{"formula": "BaErAgSe₃", "sg": "Cmcm, No. 63", "case": "calculated at 300 K", "xc": "r2SCAN+rVV10", "median free path (heat carriers) [nm]": 25, "median speed (heat carriers) [km/s]": 1.8, "median lifetime (heat carriers) [ps]": 12}
{"formula": "Ra2GdBiO6", "sg": "R-3", "xc": "r2SCAN meta-GGA", "distance to the next valence band of its spin [eV]": 0.06}
{"formula": "Ca₃AlSb₃", "sg": "Pnma, No. 62", "case": "calculated at 600 K", "xc": "r2SCAN+rVV10", "median speed (heat carriers along the worst direction) [km/s]": 1.7, "median lifetime (heat carriers along the worst direction) [ps]": 7.5}
{"formula": "Hg₂RhV₂S₆", "sg": "C2/m, No. 12", "xc": "r2SCAN+rVV10", "net moment [μB per atom]": 0.2}
{"formula": "Sr₃Cu₂In₃", "sg": "C2/m, No. 12", "xc": "r2SCAN meta-GGA", "net moment [μB per atom]": 0.0}
{"formula": "Cm₂PN₄", "sg": "Pnma, No. 62", "xc": "r2SCAN meta-GGA", "formation energy with spin-orbit coupling [eV/atom]": -1.215, "states at Fermi level with spin-orbit coupling [per eV per atom]": 0.33}
{"formula": "HfNiPd₆", "sg": "P4/mmm, No. 123", "xc": "r2SCAN meta-GGA", "energy of formation [eV per atom]": -0.4}
{"formula": "La2S3", "sg": "Pnma", "experiment": "formation enthalpy = -1184.1 kJ/mol, or -2.4545 eV/atom (rhomb, 298 K)", "xc": "r2SCAN meta-GGA", "energy of formation [eV per atom]": -2.5}
{"formula": "SrRhBi", "sg": "P2₁/m, No. 11", "xc": "r2SCAN+rVV10", "calculated band gap with spin-orbit coupling [eV]": 0.00}
{"formula": "Zn₈TeSe₂S₅", "sg": "P1, No. 1", "xc": "r2SCAN meta-GGA", "calculated band gap [eV]": 2.1}
{"formula": "Sc₃TaRh₄", "sg": "P4/mmm, No. 123", "xc": "r2SCAN meta-GGA", "nearest neighbours (Ta–Rh) [Å]": 2.73, "nearest neighbours (Sc–Rh) [Å]": 2.76}
{"formula": "FeB₄O₇", "sg": "P2₁/m, No. 11", "case": "calculated at 600 K", "xc": "r2SCAN+U", "frequency below which heat is carried (50%) [cm-1]": 137, "frequency below which heat is carried (90%) [cm-1]": 715}